Simulation summary

AlScIn2O6 (R-3, no. 148) by PET-OMat-S (machine-learned potential) -> lowest ω_opt(Γ) (< 0 if imaginary) 98.47 cm^-1, orientation-averaged phonon thermal conductivity at 300 K 3.768 W/m·K, lattice contribution to the thermal conductivity normal to the c axis at 300 K 3.827 W/m·K, c-axis κ_lat at 300 K 3.651 W/m·K, average κL at 300 K (isotopically pure) 3.770 W/m·K
ordered Mg0.5Zn0.5Te (I-42d, no. 122), under biaxial strain of -0.5% in the (110) plane by PET-OMAD-S (machine-learned potential) -> lowest ω_opt(Γ) (< 0 if imaginary) 49.96 cm^-1
Hf2ZrTa3Fe6 (Cmmm) by GGA-PBEsol -> lowest ω_opt(Γ) (< 0 if imaginary) 88.44 cm^-1
PtN2O2 (R-3m, no. 166), under biaxial strain of +4.5% in the (0001) plane by r2SCAN+D3(BJ) -> lowest ω_opt(Γ) (< 0 if imaginary) 65.19 cm^-1
chalcopyrite SnZnN2 by optB88-vdW -> lowest ω_opt(Γ) (< 0 if imaginary) 126.7 cm^-1
W5Mo (P4/mmm) by PET-MAD-S 1.6 (machine-learned potential) -> lowest ω_opt(Γ) (< 0 if imaginary) 83.01 cm^-1
ordered WS0.75Se1.25 (P3m1, no. 156), under biaxial strain of -2.4% in the (0001) plane by r2SCAN+D3(BJ) -> lowest ω_opt(Γ) (< 0 if imaginary) 16.66 cm^-1
Al3InN3Sb (Pm, no. 6) by SevenNet-0 (machine-learned potential) (remark: doubtful: it relaxed to a cell whose proportions differ from the given one's by over 8%) -> lowest ω_opt(Γ) (< 0 if imaginary) 20.87 cm^-1
Sn2BiSbS5 (R3m) by r2SCAN+rVV10 -> lowest ω_opt(Γ) (< 0 if imaginary) 26.12 cm^-1
CuYSe2 (P2/m, no. 10) by PET-OMat-S (machine-learned potential) -> lowest ω_opt(Γ) (< 0 if imaginary) 70.71 cm^-1, orientation-averaged phonon thermal conductivity at 300 K 2.042 W/m·K, average κL at 300 K (isotopically pure) 2.051 W/m·K
ordered TiPdGe0.5Si0.5 (Pmc2_1, no. 26) by PET-OMat-S (machine-learned potential) -> lowest ω_opt(Γ) (< 0 if imaginary) 91.54 cm^-1
AgSbF6 (R-3, no. 148), at p = 6 GPa by PBEsol+D3(BJ) -> lowest ω_opt(Γ) (< 0 if imaginary) 53.71 cm^-1
monoclinic Cu2GeS3, +1.6% [001] uniaxial strain, lateral dimensions fixed by r²SCAN -> lowest ω_opt(Γ) (< 0 if imaginary) 69.21 cm^-1
AgAu (P-6m2, no. 187) by rev-vdW-DF2 -> lowest ω_opt(Γ) (< 0 if imaginary) 117.0 cm^-1
Sn2Au2Ca (P2_1/m, no. 11) by GGA-PBEsol -> lowest ω_opt(Γ) (< 0 if imaginary) 21.19 cm^-1
LiYNa2I5Br (P1, no. 1) by GGA-PBEsol -> lowest ω_opt(Γ) (< 0 if imaginary) 35.11 cm^-1, one-third of the trace of the high-frequency dielectric tensor 3.659, static refractive index n(0) averaged over directions 1.913